Compound; Symmetry; Method; Result
hexagonal TiMoN2; No. 187; PBEsol; bulk modulus K 331 GPa
rhombohedral ZnPdCl6; No. 146; r²SCAN+rVV10; "decomposition energy per Cl2 released 1.01 eV per molecule; mass of Cl2 liberated in step 1 per unit mass of starting material 9.2 %"